Computed values

We ran DFT (r2SCAN) on WMo5 (P-3m1) and found that its unit cell volume is 94.17 Å³, its number of formula units Z is 1 and its volume per atom is 15.69 Å³.
When MnSr₄O₅ (#166) is calculated with r2SCAN+U, the unit cell volume (hexagonal axes) is 473.1 Å³ and the number of formula units Z is 3.